DFT results

Calculations on the antiperovskite Ni$_3$InN(100) surface with RPBE (remark: on the NiIn side of (100), C next to Ni, O to In and Ni) yield a DFT-RPBE CO$_2$ dissociation barrier starting from the gas-phase molecule of 1.07 eV, a DFT-RPBE transition state energy for dissociative chemisorption of CO$_2$ of 1.07 eV and a final-state energy E$_{FS}$ for CO$_2$ dissociation (adjacent fragments, RPBE) of 0.50 eV.